Calculated properties

PBE+D3(BJ) predicts that a sheet of Bi2Te3 (two layers, turned 180°, Te over Te) has an electron affinity of 4.31 eV.